Calculated properties

| crystal | symmetry | method | result |
|---|---|---|---|
| Mg5TaPt6 | No. 65 | r²SCAN | unit cell volume (24 atoms) 381.6 Å³ |
| B2 TiNi | No. 221 | PET-OMATPES (a learned potential that was trained on r2SCAN), at its own relaxed structure and not DFT's | unit cell volume 26.70 Å³; number of atoms in the cell 2 |
| Mn4VO10 | No. 136 | r2SCAN+U | unit cell volume (Z = 2) 281.7 Å³ |
| TiV2S7 | No. 2 | r2SCAN+rVV10 | unit cell volume 737.2 Å³; number of formula units Z 4 |